{"formula": "Al6WO12", "sg": "R-3", "xc": "r²SCAN", "cell volume (hexagonal axes, Z = 3) [Å³]": 514.7}
{"formula": "SiTa5", "sg": "R-3m", "xc": "SevenNet-0 (machine-learned potential)", "volume of the conventional unit cell (hexagonal axes) [Å³]": 315.2, "number of atoms in the cell": 18}
{"formula": "Y2Ni3IrAs4", "sg": "P-4m2", "xc": "r²SCAN", "cell volume V [Å³]": 163.8, "number of atoms in the cell": 10}
{"formula": "Ga4N3P", "sg": "Cm", "xc": "PET-OMAD-S (machine-learned potential)", "unit cell volume [Å³]": 213.7, "number of formula units Z": 2}
{"formula": "Al5Ga3La2", "sg": "P-4m2", "xc": "r²SCAN", "unit-cell volume [Å³]": 207.3, "number of formula units Z": 1}
{"formula": "Ba5Se4Te", "sg": "Immm", "xc": "r²SCAN", "cell volume [Å³]": 762.8, "number of formula units Z": 2}
{"formula": "CrO8ReTl", "sg": "P-3", "xc": "r2SCAN+rVV10", "volume of the unit cell [Å³]": 352.4, "number of formula units Z": 2}
{"formula": "O4Rb3Ta", "sg": "Cm", "xc": "r2SCAN+rVV10", "unit cell volume (64 atoms) [Å³]": 1420}
{"formula": "CoCrO4", "sg": "Cmcm", "xc": "r²SCAN", "unit cell volume (24 atoms) [Å³]": 278.4, "volume per atom [Å³]": 11.60}
{"formula": "Al3O7V", "sg": "R3m", "xc": "r²SCAN", "volume of the conventional unit cell (hexagonal axes, 33 atoms) [Å³]": 360.7}
{"formula": "As4Ge2MgZn", "sg": "Pc", "xc": "r²SCAN", "unit-cell volume [Å³]": 378.2, "number of formula units Z": 2, "volume per atom [Å³]": 23.64}
{"formula": "AuCa2In4Ni", "sg": "Amm2", "xc": "MACE-MPA-0 (machine-learned potential)", "unit-cell volume [Å³]": 371.9, "number of formula units Z": 2}